| Compound | Functional | Remark | Result |
|---|---|---|---|
| CuBi with 1 of 12 Cu atoms replaced by Pt and 1 of 12 Bi atoms by Al | r2SCAN meta-GGA | it fails the test of stability | volume change on forming from the elements -4.87 %; heat of formation 0.0507 eV/atom; energy above competing phases 0.1431 eV/atom |
| amorphous Ta62Zr27Si6Ba5 oxide | r2SCAN+rVV10 | a learned potential made the glass | vibrational entropy at 300 K 2.43 k_B per atom; zero-point energy 71.7 meV/atom |